Crystal & Space group & Theory & Result \\
\hline
Al6Au12Cu & No. 148 & r2SCAN & nearest neighbours (Au–Al) 2.55 Å; nearest neighbours (Cu–Au) 2.80 Å \\
Nb2EuK2O7 & No. 139 & r2SCAN & nearest neighbours (Nb–O) 1.85 Å; nearest neighbours (Eu–O) 2.73 Å; nearest neighbours (K–O) 2.73 Å \\
MoO2Te & No. 2 & r2SCAN+U & nearest neighbours (Mo–O) 2.15 Å; nearest neighbours (O–Te) 2.27 Å \\
Eu5Rh2 & C2/c & r2SCAN & nearest neighbours (Eu–Rh) 2.88 Å \\
Rh2NbTi & No. 123 & r2SCAN & nearest neighbours (Ti–Rh) 2.60 Å; nearest neighbours (Nb–Rh) 2.87 Å \\
Mn3(BO3)2 & Pnnm & r2SCAN+U & nearest neighbours (B–O) 1.37 Å; nearest neighbours (Mn–O) 2.14 Å \\
NiGa2VO6 & C2/c & r2SCAN+U & nearest neighbours (Ga–O) 1.83 Å; nearest neighbours (V–O) 1.84 Å; nearest neighbours (Ni–O) 2.06 Å \\
KRb5F7 & No. 63 & r2SCAN & nearest neighbours (F–F) 1.98 Å; nearest neighbours (K–F) 2.47 Å; nearest neighbours (Rb–F) 2.57 Å \\
Fe11MoLa & No. 44 & r2SCAN & nearest neighbours (Fe–Fe) 2.38 Å; nearest neighbours (Mo–Fe) 2.40 Å; nearest neighbours (La–Fe) 3.07 Å \\
Ga5Zn3Y2 & No. 72 & r2SCAN & nearest neighbours (Zn–Ga) 2.38 Å; nearest neighbours (Y–Ga) 3.09 Å \\
SnBaN2 & No. 122 & r2SCAN & nearest neighbours (Sn–N) 2.08 Å; nearest neighbours (Ba–N) 2.75 Å \\
Ca3PtAl3Sn2 & P-62m & r2SCAN & nearest neighbours (Pt–Al) 2.73 Å; nearest neighbours (Al–Sn) 2.92 Å; nearest neighbours (Ca–Pt) 2.98 Å \\
Pu2CsF8 & No. 12 & r2SCAN & nearest neighbours (Pu–F) 2.29 Å; nearest neighbours (Cs–F) 3.00 Å \\
Ga3AuPt4La2 & No. 115 & r2SCAN & nearest neighbours (Pt–Ga) 2.48 Å; nearest neighbours (Pt–Au) 2.75 Å; nearest neighbours (La–Pt) 3.11 Å \\
Sr10N5BrCl4 & R-3m & r2SCAN & nearest neighbours (Sr–N) 2.62 Å; nearest neighbours (Sr–Cl) 3.13 Å; nearest neighbours (Sr–Br) 3.25 Å \\
K2FeMo2O8·2H2O & P-1 & r2SCAN+U & nearest neighbours (O–H) 0.97 Å; nearest neighbours (Mo–O) 1.75 Å; nearest neighbours (Fe–O) 2.08 Å; nearest neighbours (K–O) 2.72 Å \\
AlS (aluminum monosulfide) & No. 166 & r2SCAN+rVV10 & nearest neighbours (Al–S) 2.31 Å \\
ScRh6SiAs3 & P-6m2 & r2SCAN & nearest neighbours (Rh–As) 2.39 Å; nearest neighbours (Rh–Si) 2.46 Å; nearest neighbours (Sc–As) 2.97 Å \\
PdPtZn3 & Cmcm & r2SCAN & nearest neighbours (Pt–Zn) 2.61 Å; nearest neighbours (Pd–Zn) 2.62 Å \\
V9Mo & C2/m & r2SCAN & nearest neighbours (V–V) 2.56 Å; nearest neighbours (V–Mo) 2.58 Å \\
C8H12N2O5 & No. 2 & r2SCAN+rVV10 & nearest neighbours (H–N) 1.02 Å; nearest neighbours (C–H) 1.08 Å; nearest neighbours (C–O) 1.21 Å \\
ScCoF5 & No. 15 & r2SCAN+U & nearest neighbours (Co–F) 1.95 Å; nearest neighbours (Sc–F) 1.98 Å \\
SrMg6Ag2 & P4/mmm & r2SCAN & nearest neighbours (Ag–Ag) 2.77 Å; nearest neighbours (Mg–Ag) 2.80 Å; nearest neighbours (Mg–Mg) 3.17 Å; nearest neighbours (Sr–Ag) 3.48 Å \\
C12H13CuN3O6 & No. 2 & r2SCAN+rVV10 & nearest neighbours (H–O) 0.98 Å; nearest neighbours (H–C) 1.08 Å; nearest neighbours (N–O) 1.23 Å; nearest neighbours (N–C) 1.29 Å; nearest neighbours (C–O) 1.32 Å; nearest neighbours (N–Cu) 1.93 Å \\
Zn3Pr & No. 62 & r2SCAN & nearest neighbours (Zn–Zn) 2.53 Å; nearest neighbours (Pr–Zn) 3.07 Å \\
C15H17NO4 & No. 4 & r2SCAN+rVV10 & nearest neighbours (C–H) 1.08 Å; nearest neighbours (C–O) 1.20 Å; nearest neighbours (C–C) 1.39 Å; nearest neighbours (C–N) 1.45 Å \\
La2BiRhO6 & P21/c & r2SCAN & nearest neighbours (Rh–O) 2.07 Å; nearest neighbours (Bi–O) 2.31 Å; nearest neighbours (La–O) 2.39 Å \\
Cr4InAgTe8 & No. 216 & r2SCAN+rVV10 & nearest neighbours (Cr–Te) 2.71 Å; nearest neighbours (Ag–Te) 2.75 Å; nearest neighbours (In–Te) 2.79 Å \\
In2Ti4C & No. 141 & r2SCAN & nearest neighbours (Ti–C) 2.10 Å; nearest neighbours (Ti–In) 2.92 Å \\
ZnAg2Mg4Ba & No. 166 & r2SCAN & nearest neighbours (Mg–Zn) 2.70 Å; nearest neighbours (Mg–Ag) 2.75 Å; nearest neighbours (Ba–Mg) 3.69 Å \\
LaSi2P6 & No. 36 & r2SCAN & nearest neighbours (Si–P) 2.18 Å; nearest neighbours (P–P) 2.19 Å; nearest neighbours (La–P) 2.97 Å \\
Cu3Si & Cmmm & r2SCAN & nearest neighbours (Cu–Cu) 2.52 Å; nearest neighbours (Cu–Si) 2.52 Å \\